Task: estimate the GGA-PBEsol result for Sc6InN7 (R-3m).
Answer: cell volume V (hexagonal axes) 478.4 Å³ and number of atoms in the cell 42

Task: estimate the GGA-PBEsol result for hexagonal Pd2Ge (P-62m, #189).
Answer: cell volume V 132.4 Å³, number of formula units Z 3 and volume per atom 14.71 Å³

Q: What does MACE-MPA-0 (machine-learned potential) give for Na2LiMnH6 (P-3m1, #164)?
A: The cell volume V (10 atoms) is 115.7 Å³ and the volume per atom is 11.57 Å³.

Q: What does r²SCAN give for ordered GaSb0.25As0.75 (P-43m, #215)?
A: The cell volume V is 193.8 Å³, the number of atoms in the cell is 8 and the volume per atom is 24.22 Å³.

Task: estimate the DFT-LDA result for chalcopyrite CuGaSe2.
Answer: cell volume V 335.6 Å³ and number of formula units Z 4

Task: estimate the GGA-PBEsol result for Cu3Au-type VIr3.
Answer: cell volume V 54.62 Å³ and number of atoms in the cell 4

Q: What does PET-OMat-S (machine-learned potential) give for ordered In0.875Ga0.125As0.75Sb0.25 (Pm, #6)?
A: The cell volume V (16 atoms) is 488.2 Å³.

Task: estimate the r²SCAN result for SrMgTiPt2 (I-4m2).
Answer: cell volume V 211.3 Å³ and number of formula units Z 2

Q: What does r2SCAN+rVV10 give for K2FeI4 (P2_1/m, #11)?
A: The cell volume V (Z = 2) is 559.0 Å³.

Q: What does r²SCAN give for SrScAsO (Pmc2_1, #26)?
A: The cell volume V is 198.2 Å³, the number of atoms in the cell is 8 and the volume per atom is 24.78 Å³.

Task: estimate the PBE+U result for Rb3Ni2O4 (Cc, #9).
Answer: cell volume V 622.4 Å³ and number of formula units Z 4

Task: estimate the r²SCAN result for BaNiSn2 (Cmmm, #65).
Answer: cell volume V (16 atoms) 422.4 Å³ and volume per atom 26.40 Å³

Task: estimate the r2SCAN+rVV10 result for TlGa4As2P3 (C2, #5).
Answer: cell volume V (Z = 2) 444.4 Å³

Task: estimate the PET-OMAD-S (machine-learned potential) result for Al2AsP (P-4m2).
Answer: cell volume V (4 atoms) 86.51 Å³

Q: What does SevenNet-0 (machine-learned potential) give for ordered In0.5Ga0.25Al0.25As (P3m1, #156)?
A: The cell volume V is 212.8 Å³ and the number of atoms in the cell is 8.

Q: What does HSE give for B2NSb (R3m)?
A: The cell volume V (hexagonal axes) is 285.6 Å³ and the number of atoms in the cell is 24.

Q: What does r²SCAN give for LaSc (P4/mmm, #123)?
A: The cell volume V is 61.62 Å³ and the number of atoms in the cell is 2.

Q: What does r2SCAN+U+rVV10 give for BiTi2O5 (P-1, #2)?
A: The cell volume V (64 atoms) is 818.6 Å³ and the volume per atom is 12.79 Å³.

Q: What does GGA-PBEsol give for Ca2MnMoO6 (I4/m, #87) (remark: doubtful)?
A: The cell volume V is 218.1 Å³ and the number of formula units Z is 2.

Q: What does MACE-MPA-0 (machine-learned potential) give for GeSn3O8 (R3m)?
A: The cell volume V (hexagonal axes) is 995.9 Å³, the number of atoms in the cell is 36 and the volume per atom is 27.66 Å³.

Q: What does SevenNet-l3i5 (machine-learned potential) give for ε-Ag3Sn (Pmmn, #59)?
A: The cell volume V is 156.3 Å³, the number of atoms in the cell is 8 and the volume per atom is 19.54 Å³.

Q: What does BEEF-vdW give for Bi2O2S (Pnnm, #58)?
A: The cell volume V is 185.5 Å³ and the number of formula units Z is 2.

Q: What does PET-MAD-S 1.6+D3(BJ) (machine-learned potential) give for chalcopyrite CuAlSe2 (I-42d, #122)?
A: The cell volume V (16 atoms) is 340.0 Å³.

Task: estimate the GGA-PBEsol result for ordered Cd0.5Zn1.5GeO4 (R-3m, #166).
Answer: cell volume V (hexagonal axes, 42 atoms) 457.5 Å³